Computed values

Task: estimate the r2SCAN+rVV10 result for Rb5C6 (C2221).
Answer: volume of the unit cell (Z = 4) 1665 Å³

Task: estimate the PBEsol result for KRbAg₂ZrTe₄ (P2).
Answer: volume of the unit cell (9 atoms) 296.7 Å³